DFT results

GGA-PBEsol gives ScNi3Ru3P4 (Pm) a volume of the unit cell of 138.2 Å³, a number of atoms in the cell of 11 and a volume per atom of 12.56 Å³.
r2SCAN meta-GGA predicts that Ca$_3$NiIn$_3$Sn$_2$ (#189) has a volume of the unit cell (Z = 1) of 222.6 Å³ and a volume per atom of 24.73 Å³.
r2SCAN meta-GGA predicts that BaGe$_2$O$_4$ (#14) has a volume of the unit cell of 519.7 Å³ and a number of atoms in the cell of 28.
GGA-PBEsol predicts that Mg$_2$Zr$_2$Mn (#139) has a volume of the unit cell (Z = 2) of 199.2 Å³ and a volume per atom of 19.92 Å³.
r2SCAN meta-GGA gives V$_6$Ag$_3$C$_4$ (#162) a volume of the unit cell of 308.6 Å³, a number of atoms in the cell of 26 and a volume per atom of 11.87 Å³.
DFT-LDA predicts that B2 PdCu has a volume of the unit cell (Z = 1) of 25.27 Å³.
HSE06 hybrid DFT gives Ba$_{16}$Cu$_{32}$O$_{31}$S (#44) a volume of the unit cell (160 atoms) of 2715 Å³.
r2SCAN+D4 gives HfAs$_2$Se$_2$ (#164) a volume of the unit cell of 127.2 Å³ and a number of formula units Z of 1.
r2SCAN meta-GGA predicts that Cs4Pu3O11 (C2/m) has a volume of the unit cell of 709.6 Å³, a number of formula units Z of 2 and a volume per atom of 19.71 Å³.
optPBE-vdW gives ilmenite SnTiO$_3$ a volume of the unit cell (hexagonal axes) of 486.6 Å³ and a number of formula units Z of 6.
GGA-PBE gives B1 scandium monosulfide a volume of the unit cell of 142.0 Å³ and a number of formula units Z of 4.
SevenNet-l3i5 (machine-learned potential) predicts that lithium oxide (#224) has a volume of the unit cell (6 atoms) of 74.52 Å³.
PET-OMat-S (machine-learned potential) predicts that boron arsenide (#194) has a volume of the unit cell of 50.68 Å³ and a number of formula units Z of 2.
GGA-PBEsol gives FeNiTi$_2$O$_6$ (#146) a volume of the unit cell (hexagonal axes, Z = 3) of 299.8 Å³.
AM05 predicts that NiRu$_2$Zn (#123) has a volume of the unit cell (Z = 1) of 50.19 Å³.
r2SCAN+D4 gives zinc cyanamide (#15) a volume of the unit cell (16 atoms) of 199.5 Å³.